Q: What does r2SCAN give for TiSe (P63/mmc) (+1% uniaxial strain along [0001])?
A: The computed VBM–CBM gap is 0.0 eV.

Task: estimate the r2SCAN result for orthorhombic CrRh2Al8 intermetallic (Immm, #71).
Answer: Cr 3d PDOS at EF (states/eV/Cr atom) 0.59, Rh 4d PDOS at EF (states/eV/Rh atom) 0.17 and Al 3p PDOS at EF (states/eV/Al atom) 0.092

Q: What does r2SCAN+rVV10 with HSE06 band edges give for the point defect Si_P in monoclinic strontium phosphide Sr5P8 (C2/m, #12) (site 4i at 0.45 0 0.34, in the growth that favours it most) (remark: further charges may be stable)?
A: The formation energy E_f of the defect with charge +1 for a Fermi level at the top of the valence band is 0.37 eV and the formation energy E_f of the defect with charge -1 for a Fermi level at the top of the valence band is 0.84 eV.

Q: What does r2SCAN with HSE06 band edges give for GaN(10-10) with a CaSi overlayer (remark: this method failed its lab check)?
A: The Schottky barrier to the conduction band is 0.67 eV and the Schottky barrier to the valence band is 2.48 eV.

Task: estimate the r2SCAN+rVV10 result for a-Si0.87Al0.13O0.58N0.9 (remark: a learned potential made the glass).
Answer: constant-volume specific heat (harmonic approximation, 100 K) 0.187 J g⁻¹ K⁻¹, constant-volume specific heat (harmonic approximation, 150 K) 0.341 J g⁻¹ K⁻¹, constant-volume specific heat (harmonic approximation, 200 K) 0.482 J g⁻¹ K⁻¹, constant-volume specific heat (harmonic approximation, 250 K) 0.604 J g⁻¹ K⁻¹, constant-volume specific heat (harmonic approximation, 300 K) 0.707 J g⁻¹ K⁻¹ and constant-volume specific heat (harmonic approximation, 400 K) 0.862 J g⁻¹ K⁻¹

Q: What does r2SCAN give for rhombohedral niobium ruthenium germanide Nb2Ru3Ge2 (10-11) (R3m, #160) (top layer a half layer of Ge, then Ru, Nb, Ru, Ge and Ru, from the bulk band edges)?
A: The E_vac − E_VBM is 4.4 eV.

Q: What does r2SCAN+rVV10 give for In2UCl4F2 (C2/m)?
A: The electron density-of-states effective mass is 13 mₑ, the electron effective density of states (Nc) at 300 K is 1.2e+21 per cm³, the CB1–CB2 separation within the CBM spin channel is 0.00 eV, the separation between Ec↑ and Ec↓ is 0.56 eV, the valence-band hole effective mass is 29 mₑ and the hole density-of-states effective mass is 8.2 mₑ.

Q: What does PBEsol give for orthorhombic zinc indium aluminum oxide ZnInAlO4 (Imma, #74)?
A: The conduction-band effective mass is 0.25 mₑ.

Task: estimate the HSE06 result for cubic Sc3SbTe3 (I4132, #214).
Answer: bandgap calculated with spin–orbit coupling (SOC) 0.00 eV

Q: What does r2SCAN+rVV10 give for Sr2CaMgSe4 (P2/m)?
A: The Pugh's ductility index (B/G) is 1.61, the longitudinal elastic wave velocity (vl) is 4.71 km s⁻¹, the vt is 2.74 km s⁻¹, the average sound velocity is 3.04 km s⁻¹, the Debye temperature TD is 304 K and the minimum phonon thermal conductivity is 0.64 W/(m·K).

Q: What does r2SCAN give for monoclinic Rb4AuI2Cl (P2/m, #10)?
A: The atomic volume is 45 A^3/atom.

Task: estimate the r2SCAN result for monoclinic Ba4PdGa intermetallic (C2/c, #15).
Answer: magnitude of the Ga quadrupole coupling constant 23.6 MHz and highest-frequency Ga NQR line 11.8 MHz

Q: What does HSE06 give for monoclinic Bi2TeSI2 (Pm, #6)?
A: The computed VBM–CBM gap is 1.9 eV.

Task: estimate the r2SCAN+rVV10 with HSE06 band edges result for F-43m CdS(100) on C2/m Ga2O3(100).
Answer: valence band step from Ga2O3 to CdS 1.91 eV and conduction band step from Ga2O3 to CdS -0.144 eV

Q: What does r2SCAN with HSE06 band edges give for Cd on Zn's site in CdZn3S4 (P-43m) (in the growth that favours it most)?
A: The formation energy E_f of the defect with charge 0 for a Fermi level at the top of the valence band is 0.06 eV.

Q: What does HSE06 + spin-orbit coupling give for holes in orthorhombic indium aluminum antimonide InAl4Sb5 (Imm2, #44)?
A: The thermoelectric power (TEP) at 300 K with doping of 1e+18 per cubic centimetre is 389 μV K⁻¹, the thermoelectric power (TEP) at 300 K with doping of 1e+19 per cubic centimetre is 214 μV K⁻¹, the thermoelectric power (TEP) at 300 K with doping of 1e+20 per cubic centimetre is 90 μV K⁻¹ and the thermoelectric power (TEP) at 300 K with doping of 1e+21 per cubic centimetre is 22 μV K⁻¹.

Task: estimate the r2SCAN+rVV10 shifted to the HSE06 gap result for tetragonal Fr2NbBr5Cl (I4mm, #107).
Answer: no(589 nm) 2.00 and refractive index for 589 nm light polarised parallel to the c-axis 2.02

Q: What does r2SCAN give for ScZrV2P2 (I4mm)?
A: The atomic volume is 15 A^3/atom.

Task: estimate the PBEsol result for tetragonal BeLi2SiTe4 (I-42m, #121).
Answer: computed VBM–CBM gap 0.7 eV

Task: estimate the r2SCAN + spin-orbit coupling result for hexagonal tin niobium sulfide SnNb3S6 (P6322, #182) (remark: The undoped crystal's own electrons and holes change the coefficient by 10 μV/K or more up to 10²¹ per cm³ at 300 K, up to 10²¹ at 600 K and up to 10²¹ at 900 K, and the second set's often at heavier doping and lower temperature too. Those values hang on the overlap, and on giving electrons and holes the same relaxation time. r2SCAN can close a real gap. HSE06 gives these bands no gap).
Answer: relaxation-time-normalized electrical conductivity of the undoped crystal parallel to the a axis at 300 K 150 ×10¹⁸ per Ω m s, relaxation-time-normalized electrical conductivity of the undoped crystal parallel to the a axis at 600 K 150 ×10¹⁸ per Ω m s, relaxation-time-normalized electrical conductivity of the undoped crystal parallel to the a axis at 900 K 140 ×10¹⁸ per Ω m s, intrinsic electrical conductivity in the c direction divided by the relaxation time at 300 K 9.1 ×10¹⁸ per Ω m s, intrinsic electrical conductivity in the c direction divided by the relaxation time at 600 K 8.7 ×10¹⁸ per Ω m s and intrinsic electrical conductivity in the c direction divided by the relaxation time at 900 K 8.3 ×10¹⁸ per Ω m s

Q: What does r2SCAN give for ScAlO3 (R-3) (at 600 K)?
A: The phonon thermal conductivity along the a axis is 7.3 W/(m·K), the lattice thermal conductivity along the b axis is 7.3 W/(m·K) and the κL along c is 7.4 W/(m·K).

Q: What does HSE06 give for orthorhombic Ni6AuIn3Sn2 intermetallic (Pmm2, #25)?
A: The electronic DOS in a window of about ±0.4 eV centered on the Fermi energy is 0.412 states/eV per atom.

Task: estimate the r2SCAN result for Ba2CaO3 (C2/c) (+2.4% shear strain between [001] and [010]).
Answer: softest optical mode frequency at q = 0 (negative if unstable) 45.60 cm^-1, average high-frequency dielectric constant 3.708 and mean long-wavelength refractive index 1.926

Q: What does r2SCAN give for Ca4Pt4AlCd (Pmmn) (2 + 2 superlattice)?
A: The E_form is -1.0 eV per atom.

Task: estimate the rev-vdW-DF2 result for Mg2Ga2Se4S (P-3m1).
Answer: E_form -0.9 eV per atom

Task: estimate the PBEsol result for MgLa2Y (P4mm) (+0.8% biaxial strain in the (001) plane).
Answer: softest optical mode frequency at q = 0 (negative if unstable) 65.65 cm^-1

Q: What does r2SCAN with HSE06 band edges give for the point defect F_O in α-LaB3O6 (site 8f at 0.2 0.42 0.5, in the growth that favours it most)?
A: The formation energy E_f of the defect with charge +1 for a Fermi level at the top of the valence band is -3.01 eV, the formation energy E_f of the defect with charge 0 for a Fermi level at the top of the valence band is 2.47 eV and the formation energy E_f of the defect with charge -1 for a Fermi level at the top of the valence band is 7.01 eV.

Task: estimate the r2SCAN result for tetragonal strontium silver tin germanide Sr2Ag4SnGe3 (P-4m2, #115).
Answer: atomic volume 23 A^3/atom

Task: estimate the r2SCAN result for hexagonal nickel germanide Ni7Ge (P-6m2, #187) (remark: doubtful).
Answer: E_form -0.1 eV per atom

Task: estimate the r2SCAN result for Sc6Ga5Al (Immm).
Answer: electronic DOS at the Fermi energy 0.40 per eV per atom

Q: What does HSE06 give for orthorhombic Be2Ge3O8 (Pmn21, #31)?
A: The computed smallest direct gap is 4.04 eV.

Q: What does r2SCAN+rVV10 give for C18H20N2NiO4 (P-1)?
A: The Pugh's ductility index (B/G) is 2.57, the longitudinal elastic wave velocity (vl) is 3.60 km s⁻¹, the vt is 1.82 km s⁻¹, the average sound velocity is 2.04 km s⁻¹, the Debye temperature TD is 299 K and the minimum phonon thermal conductivity is 0.97 W/(m·K).